Calculated properties

1. perovskite KCoF3 (Pm-3m): r2SCAN+U T_N 137 K, molecular-field ordering temperature 193 K, paramagnetic Curie temperature θ_p -207 K, width of the magnon spectrum 33 meV, spin-wave velocity v_sw (maximum) 12 km s⁻¹ [expt.: Néel temperature = 125 K, Curie-Weiss temperature = -125 K]
2. NiAgSe2 (R-3m, rhombohedral): r2SCAN meta-GGA T_N 309 K, molecular-field ordering temperature 391 K, paramagnetic Curie temperature θ_p 315 K, width of the magnon spectrum 332 meV
3. Ga3RhCo2Zr3 (P-62m, hexagonal): r2SCAN meta-GGA T_N 322 K, molecular-field ordering temperature 443 K, paramagnetic Curie temperature θ_p 157 K, width of the magnon spectrum 288 meV, spin-wave velocity v_sw (maximum) 77 km s⁻¹
4. PdNiBi2O6 (P2_1/c, monoclinic): r2SCAN+U T_N 32 K, molecular-field ordering temperature 40 K, paramagnetic Curie temperature θ_p -25 K, width of the magnon spectrum 12 meV, spin-wave velocity v_sw (maximum) 6.4 km s⁻¹, slowest magnon speed 5.1 km s⁻¹
5. MoLaBa2O6 (C2/m, monoclinic): r2SCAN+U T_N 26 K, molecular-field ordering temperature 40 K, paramagnetic Curie temperature θ_p -36 K, width of the magnon spectrum 23 meV, spin-wave velocity v_sw (maximum) 14 km s⁻¹, slowest magnon speed 2.9 km s⁻¹
6. VNiFrF6 (Imma, orthorhombic): r2SCAN+U T_N 3.2 K, molecular-field ordering temperature 28 K, paramagnetic Curie temperature θ_p -43 K, width of the magnon spectrum 8.9 meV, spin-wave velocity v_sw (maximum) 4.0 km s⁻¹
7. ScCuLi2O4 (I-4m2, tetragonal): r2SCAN meta-GGA T_N 355 K, molecular-field ordering temperature 713 K, paramagnetic Curie temperature θ_p -567 K, width of the magnon spectrum 431 meV, spin-wave velocity v_sw (maximum) 180 km s⁻¹
8. FeGeF4 (Pmn2_1, orthorhombic): r2SCAN+U T_N 6.9 K, molecular-field ordering temperature 11 K, paramagnetic Curie temperature θ_p -13 K, width of the magnon spectrum 1.6 meV, spin-wave velocity v_sw (maximum) 0.64 km s⁻¹, slowest magnon speed 0.31 km s⁻¹
9. ZnFe2(AsO4)2(OH)2 (P21/c): r2SCAN+U T_N 68 K, molecular-field ordering temperature 155 K, paramagnetic Curie temperature θ_p -194 K, width of the magnon spectrum 17 meV, spin-wave velocity v_sw (maximum) 8.3 km s⁻¹, slowest magnon speed 0.88 km s⁻¹
10. IrRbCl6 (R-3m, rhombohedral): r2SCAN+rVV10 T_N 96 K, molecular-field ordering temperature 133 K, paramagnetic Curie temperature θ_p -133 K, width of the magnon spectrum 34 meV, spin-wave velocity v_sw (maximum) 20 km s⁻¹, slowest magnon speed 15 km s⁻¹